{"formula": "Ba2GeTe3", "sg": "C2/c", "xc": "r2SCAN+rVV10", "b-axis hole effective mass [m0]": 1.3, "valence-band hole effective mass at an angle of 10° to c [m0]": 1.6, "valence-band hole effective mass at an angle of 10° to the reciprocal axis a* [m0]": 2.4}
{"formula": "Tl₄YCl₇", "sg": "C2/m, no. 12", "xc": "r2SCAN+rVV10", "b-axis hole effective mass [m0]": 0.95, "hole mass mh at 27 degrees from [101] [m0]": 1.9, "hole mass mh at 24 degrees from [101̄] [m0]": 4.2}
{"formula": "Pb₃GeO₅", "sg": "P2₁, no. 4", "xc": "r2SCAN", "effective mass of holes in the c direction [m0]": 0.99, "b-axis hole effective mass [m0]": 1.8, "hole effective mass perpendicular to the bc plane [m0]": 8.5}
{"formula": "NaLi2AcBi2", "sg": "P-3m1", "xc": "r2SCAN+rVV10", "hole eff. mass (ab plane) [m0]": 0.94, "effective mass of holes in the c direction [m0]": 0.12}
{"formula": "Gd₂H₂BrCl₃", "sg": "P3m1, no. 156", "xc": "r2SCAN+rVV10", "hole eff. mass (ab plane) [m0]": 2.5, "effective mass of holes in the c direction [m0]": 4.3}
{"formula": "RbMnF₄·H₂O", "sg": "C2/c, no. 15", "xc": "r2SCAN+U", "hole mass mh at 2 degrees from [101] [m0]": 14, "hole mass mh at 13 degrees from [101̄] [m0]": 32}
{"formula": "C₈H₁₂Li₂N₂O₁₃", "sg": "P2₁/m, no. 11", "xc": "r2SCAN+rVV10", "hole mass mh at 6 degrees from [101] [m0]": 7.0, "hole mass mh at 22 degrees from [101̄] [m0]": 20, "b-axis hole effective mass [m0]": 23}
{"formula": "InS", "sg": "P6₃/mmc, no. 194", "xc": "r2SCAN+rVV10", "hole eff. mass (ab plane) [m0]": 2.0, "effective mass of holes in the c direction [m0]": 0.16}
{"formula": "Tl₂HgUCl₆", "sg": "P1, no. 1", "xc": "r2SCAN+U", "hole mass mh at 22 degrees from [111̄] [m0]": 10, "hole mass mh at 15 degrees from [11̄1̄] [m0]": 19, "hole mass mh at 8 degrees from [101] [m0]": 26}
{"formula": "SrMnSbF", "sg": "P4/nmm, no. 129", "xc": "r2SCAN", "hole eff. mass (ab plane) [m0]": 0.37}
{"formula": "SrSi(PO₄)₂", "sg": "C2/m, no. 12", "xc": "r2SCAN", "b-axis hole effective mass [m0]": 1.1, "hole mass mh at 16 degrees from [101̄] [m0]": 1.7}
{"formula": "BaAs2P", "sg": "C2/m", "xc": "r2SCAN+rVV10", "b-axis hole effective mass [m0]": 0.28, "hole effective mass at 5° from the a axis [m0]": 0.78, "m* of holes at 5° from the normal to (001) [m0]": 2.8}
{"formula": "CaAgSeI", "sg": "R3̄m, no. 166", "xc": "r2SCAN+rVV10", "hole eff. mass (ab plane) [m0]": 1.7, "effective mass of holes in the c direction [m0]": 0.70}
{"formula": "Ba₃Sc₂F₁₂", "sg": "P4/mbm, no. 127", "xc": "r2SCAN", "hole eff. mass (ab plane) [m0]": 5.8, "effective mass of holes in the c direction [m0]": 28}
{"formula": "RbLiNp2S4", "sg": "Cmcm", "xc": "r2SCAN", "hole effective mass along the a axis [m0]": 1.2, "b-axis hole effective mass [m0]": 23}
{"formula": "Al₃Np(BO₃)₄", "sg": "C2, no. 5", "xc": "r2SCAN", "effective mass of holes in the c direction [m0]": 12}
{"formula": "RbF·2H2O", "sg": "Pmc21", "xc": "r2SCAN+rVV10", "effective mass of holes in the c direction [m0]": 4.2, "b-axis hole effective mass [m0]": 8.6, "hole effective mass along the a axis [m0]": 11}
{"formula": "K₂BaPuO₄", "sg": "P2/m, no. 10", "xc": "r2SCAN", "hole mass mh at 13 degrees from [101̄] [m0]": 9.6, "b-axis hole effective mass [m0]": 41, "hole mass mh at 13 degrees from [101] [m0]": 45}
{"formula": "C₆H₇NO₃S", "sg": "Pca2₁, no. 29", "xc": "r2SCAN+rVV10", "effective mass of holes in the c direction [m0]": 11, "hole effective mass along the a axis [m0]": 14}
{"formula": "Cs₂Sr₂BiSb", "sg": "P4mm, no. 99", "xc": "r2SCAN+rVV10", "hole eff. mass (ab plane) [m0]": 2.4, "effective mass of holes in the c direction [m0]": 0.82}
{"formula": "TaO(PO₄)", "sg": "Pnma, no. 62", "xc": "r2SCAN", "b-axis hole effective mass [m0]": 0.95, "effective mass of holes in the c direction [m0]": 10, "hole effective mass along the a axis [m0]": 20}
{"formula": "Ra₂CuSi₂O₇", "sg": "P4̄2₁m, no. 113", "xc": "r2SCAN", "hole eff. mass (ab plane) [m0]": 2.6}
{"formula": "RaGa₂Br₆", "sg": "R3, no. 146", "xc": "r2SCAN+rVV10", "hole eff. mass (ab plane) [m0]": 8.7, "effective mass of holes in the c direction [m0]": 1.1}
{"formula": "Ta₃PoI₇", "sg": "P3m1, no. 156", "xc": "r2SCAN+rVV10", "hole eff. mass (ab plane) [m0]": 6.3, "effective mass of holes in the c direction [m0]": 2.5}